Computed values

Hg2Zn3S4Se (space group I-4m2) by PET-MAD-S 1.6 (machine-learned potential) (remark: without LO-TO splitting) → highest zone-center phonon 299 cm⁻¹
LuOI (space group P4/nmm), electrons by HSE06+SOC → Seebeck coefficient at 600 K (doping 1e+18 per cm³) -720 μV/K, Seebeck coefficient at 600 K (doping 1e+19 per cm³) -521 μV/K, Seebeck coefficient at 600 K (doping 1e+20 per cm³) -322 μV/K, Seebeck coefficient at 600 K (doping 1e+21 per cm³) -123 μV/K
Co2SbTe (space group #187) by DFT (r2SCAN) → shear modulus 51.6 GPa, Young's modulus 129 GPa, Poisson ratio 0.25, density 8.34 g/cm³, hydrostatic bulk modulus 86.8 GPa, universal anisotropy index 0.02
Cu5GaGe (space group #63) by DFT (r2SCAN) → plasma frequency 5.98 eV, rms Fermi velocity 7.73 ×10⁵ m/s, resistivity times mean free path 11.4 ×10⁻¹⁶ Ω m², lowest plasma frequency 5.32 eV, highest plasma frequency 6.50 eV, resistivity times mean free path along best axis 9.79 ×10⁻¹⁶ Ω m²
TlGaOS (space group #29) by r2SCAN+rVV10 → mean Bader basin volume (Tl) 29.2 Å³, mean Bader basin volume (Ga) 10.1 Å³, mean Bader basin volume (O) 15.3 Å³, mean Bader basin volume (S) 28.4 Å³
SrSiN2 (space group P21/c), at 300 K by DFT (r2SCAN) → lattice thermal conductivity 4.2 W/(m K), isotopically pure lattice thermal conductivity 4.3 W/(m K), lattice thermal conductivity in 100 nm grains 3.5 W/(m K), lattice thermal diffusivity 2.1 mm²/s, isochoric heat capacity 2.06 MJ/(m³ K), heat capacity weighted anharmonic linewidth percent of frequency 1.9
PdCu2 (space group #139) by DFT (r2SCAN) → states at the Fermi level per eV per atom of its element (Pd 4d) 0.21, states at the Fermi level per eV per atom of its element (Cu 3d) 0.099
Te3Se (space group #12) by hybrid DFT (HSE06) → computed band gap 0.00 eV
C18H16ClN3O2 (space group #2) by hybrid DFT (HSE06) → computed band gap 3.87 eV
BaNbF6 (space group #166) by DFT (r2SCAN) → magnetic moment 0.12 μB per atom
V2ReO7 (space group #205) by hybrid DFT (HSE06) → volume 16.1 Å³ per atom
V3SeI7 (space group #1) by r2SCAN+U+rVV10 → electron mass (at 16° from c) 2.8 m_e, electron mass (at 13° from the normal to the ac plane) 3.7 m_e, electron mass (at 17° from a) 15 m_e